LDA gives CuInSn in Cm, #8 a unit-cell volume (18 atoms) of 366.7 Å³.
optB86b-vdW predicts that SnGeF4 in C2, #5 has a unit-cell volume of 199.3 Å³ and a number of formula units Z of 2.
HSE06 gives Ta2Cr in I4/mmm, #139 a volume of the conventional unit cell (Z = 2) of 94.89 Å³ and a volume per atom of 15.81 Å³.
PET-OMat-S (machine-learned potential) predicts that melilite-type Ba2CoSi2O7 has a conventional cell volume (Z = 2) of 378.5 Å³.
PBEsol gives Ag2CdSnSe4 in Pm, #6 a unit cell volume of 218.5 Å³, a number of formula units Z of 1 and a volume per atom of 27.31 Å³.
HSE06 gives Hf3NiN in Cmcm, #63 a volume of the unit cell (20 atoms) of 311.2 Å³.
HSEsol predicts that Y6LuScO2 in Fm-3m has a volume of the unit cell (40 atoms) of 913.4 Å³.
MS1 predicts that YCoIn5 in P4/mmm, #123 has a unit cell volume of 153.0 Å³ and a number of atoms in the cell of 7.
HSE06 gives Sr4BiTe2Br in I4/mmm a cell volume V of 600.2 Å³ and a number of formula units Z of 2.
r²SCAN gives BaAgAlGa2 in C2, #5 a volume of the unit cell of 229.4 Å³ and a number of formula units Z of 2.
r²SCAN gives Hf3Zr3RhIn2 in P-62m, #189 a volume of the unit cell of 195.2 Å³ and a number of atoms in the cell of 9.
r2SCAN+U gives CrVO3 in P21/c a conventional cell volume of 198.6 Å³ and a number of formula units Z of 4.
BEEF-vdW gives TaRu7 in P-6m2 a volume of the conventional unit cell (Z = 1) of 115.7 Å³ and a volume per atom of 14.46 Å³.
r2SCAN+rVV10 predicts that PtSe2Br2 in C2/m, #12 has a unit cell volume of 246.9 Å³, a number of atoms in the cell of 10 and a volume per atom of 24.69 Å³.
r²SCAN predicts that Rb2LiInF6 in Fm-3m, #225 has a unit cell volume (40 atoms) of 588.4 Å³.
rev-vdW-DF2 gives CdSnSe2 in P4/nmm, #129 a cell volume V (Z = 2) of 263.7 Å³ and a volume per atom of 32.96 Å³.
r²SCAN gives SrGe2 in Pnma, #62 a unit cell volume of 650.6 Å³ and a number of formula units Z of 8.
r2SCAN+rVV10 gives Hg3HfTe2Br6 in P-3m1, #164 a cell volume V (12 atoms) of 399.6 Å³.
PET-MAD-S 1.6 (machine-learned potential) gives In2SnF6 in Fm-3m, #225 a conventional cell volume (36 atoms) of 649.5 Å³ and a volume per atom of 18.04 Å³.
r²SCAN predicts that antiperovskite Ba3SnO in Pm-3m, #221 has a unit cell volume of 163.6 Å³ and a number of atoms in the cell of 5.
r²SCAN gives Fe4Ta2O9 in C2, #5 a cell volume V of 663.0 Å³ and a number of atoms in the cell of 60.
MACE-MPA-0 (machine-learned potential) gives Au in Im-3m a volume of the unit cell of 36.42 Å³, a number of atoms in the cell of 2 and a volume per atom of 18.21 Å³.
r2SCAN+D3(BJ) predicts that BeAg2SnTe4 in I-4, #82 has a unit cell volume (16 atoms) of 475.8 Å³.
r²SCAN predicts that BaIr in Pnma, #62 has a unit cell volume (8 atoms) of 245.5 Å³.
PET-OMAD-S+D3(BJ) (machine-learned potential) gives Sc3GaSb4Se4Te8 in Pm, #6 a unit-cell volume (20 atoms) of 524.7 Å³ and a volume per atom of 26.23 Å³.
r²SCAN predicts that Sc8C4N in R-3m, #166 has a unit cell volume (hexagonal axes, 39 atoms) of 617.4 Å³.
PBEsol predicts that TmVO4 in I41/amd, #141 has a volume of the conventional unit cell (Z = 4) of 304.1 Å³.
r²SCAN gives Rb2Li2GeO4 in C2/m, #12 a conventional cell volume of 223.0 Å³, a number of formula units Z of 2 and a volume per atom of 12.39 Å³.
PBEsol predicts that Zr2Ti4FeAs2 in Amm2, #38 has a unit cell volume of 295.5 Å³ and a number of formula units Z of 2.
r²SCAN predicts that ScIr2CuB2 in Cmmm, #65 has a unit cell volume (12 atoms) of 148.3 Å³.
HSE06 gives YTiO in P4/nmm, #129 a volume of the conventional unit cell of 91.90 Å³ and a number of atoms in the cell of 6.
r²SCAN gives CSi3 in C2/m, #12 a unit cell volume of 236.5 Å³ and a number of formula units Z of 4.